At the r²SCAN+rVV10 level, tetragonal Co2La3O7 (I4/mmm, no. 139) (remark: doubtful; another spin order may be lower) shows a total spin moment of 1.00 μB per formula unit.

At the r²SCAN+rVV10 level, rhombohedral GeMg2O6Te (R-3, no. 148) shows a total magnetic moment of 0.00 μB/formula unit.

According to HSEsol, rhombohedral HgMgS2 (R-3m, no. 166) has a total spin moment per formula unit of 0.00 μB.

At the LDA level, tetragonal FeNi3V2 (P4/mmm, no. 123) (remark: another spin order may be lower) shows a total magnetic moment of 2.86 μB per formula unit.

At the HSEsol level, triclinic As8O35Sr20 (P1, no. 1) shows a magnetic moment per formula unit of 0.00 μB.

According to r2SCAN, hexagonal CrNbSi (P-62m, no. 189) has a magnetic moment of 2.2 μB/formula unit.

At the r²SCAN+U level, rhombohedral Ba3Mn2O8 (R-3m, no. 166) shows a magnetic moment of 0.00 μB/formula unit.

According to HSE06, trigonal CaLi2O2 (P-3m1, no. 164) has a magnetic moment of 0.00 μB per formula unit.

At the MS2 level, cubic AlFe2Mo (Fm-3m, no. 225) (remark: not the ground state) shows a net magnetic moment per formula unit of 0.90 μB.

According to r2SCAN, orthorhombic BMo (Pmma, no. 51) has a magnetic moment of 0.00 μB/formula unit.

At the r2SCAN level, Ir2Si3 (P63/mmc) shows a total magnetic moment of 0.00 μB per formula unit.

At the HSE06 level, triclinic LuMoO4 (P-1, no. 2) shows a magnetic moment of 0.00 μB per formula unit.

At the PBEsol level, orthorhombic Ga2MnTi (Pmmm, no. 47) (remark: another spin order may be lower) shows a total spin moment per formula unit of 2.25 μB.

At the HSE06 level, NbCrC2 (P4/mmm) (remark: another spin order may be lower) shows a net magnetic moment of 2.5 μB per formula unit.

According to WC, FePb2TaO6 (Fm-3m) (remark: not the ground state) has a total magnetic moment per formula unit of 5.0 μB.

According to PBEsol, orthorhombic Fe2Ni4PdPt (Pmm2, no. 25) (remark: another spin order may be lower) has a net moment of 9.35 μB per formula unit.

At the r2SCAN level, trigonal CaMn2Sb2 (P-3m1, no. 164) shows a magnetic moment per formula unit of 0.00 μB.

At the r²SCAN+rVV10 level, orthorhombic HLa2Pt2 (Amm2, no. 38) shows a total spin moment of 0.00 μB/formula unit.

According to r²SCAN+rVV10, tetragonal LiMnSb (P4/nmm, no. 129) has a net magnetic moment per formula unit of 0.00 μB.

According to r2SCAN, hexagonal B4C3Ti3W2 (P-6m2, no. 187) has a net moment of 0.00 μB/formula unit.

At the r2SCAN level, monoclinic F6FeMnSn (C2, no. 5) (remark: another spin order may be lower) shows a magnetic moment of 9.0 μB/formula unit.

At the r2SCAN level, Li2MgTiO4 (C2) shows a net moment of 0.00 μB per formula unit.

According to BLYP, tetragonal Ni3P (I-4, no. 82) has a magnetic moment of 0.00 μB/formula unit.

According to r2SCAN, RuIn3 (P42/mnm) has a magnetic moment per formula unit of 0.00 μB.